Calculated properties

| Crystal | Symmetry | Theory | Result |
|---|---|---|---|
| AlAs2Ga2Sb | Imm2 | SevenNet-0 (machine-learned potential) | cell volume V (Z = 2) 308.0 Å³; volume per atom 25.66 Å³ |
| CdHgSe2 | Cm | Stillinger-Weber (force field) | volume of the unit cell 446.6 Å³; number of formula units Z 4 |
| Ac2MgS6Ti | P2_1/c | r2SCAN+rVV10 | volume of the unit cell (Z = 2) 450.0 Å³ |
| Al2AsN | P3m1 | PBE | cell volume V 65.30 Å³; number of formula units Z 1; volume per atom 16.32 Å³ |
| Ca2InNi4Sb3 | P-4m2 | r2SCAN | cell volume V (10 atoms) 194.6 Å³ |
| F16Mg3MnSr4 | Cm | PBE+U | cell volume V (48 atoms) 686.4 Å³ |
| SiZr5 | R32 | vdW-DF2 | unit cell volume (hexagonal axes) 410.6 Å³; number of formula units Z 3; volume per atom 22.81 Å³ |
| Cl6PuRb2 | P-3m1 | PET-OMat-S (machine-learned potential) | unit cell volume 294.1 Å³; number of atoms in the cell 9 |
| AlInSe3 | R3m | r2SCAN+D3(BJ) | volume of the unit cell (hexagonal axes) 371.4 Å³; number of atoms in the cell 15 |
| B4CoRhY2 | Pmn2_1 | r2SCAN | unit-cell volume 191.8 Å³; number of atoms in the cell 16 |
| ScZn3 | P6_3/mmc | PET-OMAD-S (machine-learned potential) | unit-cell volume (8 atoms) 125.5 Å³; volume per atom 15.69 Å³ |
| AlNbO3 | P321 | r2SCAN | unit cell volume 312.6 Å³; number of atoms in the cell 30 |